Simulation summary

According to r2SCAN meta-GGA, Mg2Ag6Sb (P42/mnm) has a shear modulus of elasticity of 28 GPa and a Young's modulus E of 76 GPa.
At the r2SCAN meta-GGA level, monoclinic Sr$_2$YPdO$_6$ (P2$_1$/c) shows a shear modulus of elasticity of 60.0 GPa, a Young's modulus E of 158 GPa, a Poisson's coefficient ν of 0.32, a mass density of 5.66 g/cm^3, a B of 143 GPa and a universal anisotropy index A^U of 0.27.
At the r2SCAN+U level, triclinic ferric molybdate (Fe$_2$Mo$_3$O$_{12}$) (P-1) shows a shear modulus of elasticity of 26.6 GPa, a Young's modulus E of 68.0 GPa, a Poisson's coefficient ν of 0.28, a mass density of 3.90 g/cm^3, a B of 41.5 GPa and a universal anisotropy index A^U of 1.4.
At the r2SCAN meta-GGA level, monoclinic Ta$_4$C$_3$ (C2/m) shows a shear modulus of elasticity of 159 GPa, a Young's modulus E of 405 GPa, a Poisson's coefficient ν of 0.27, a mass density of 14.6 g/cm^3, a B of 292 GPa and a universal anisotropy index A^U of 0.12.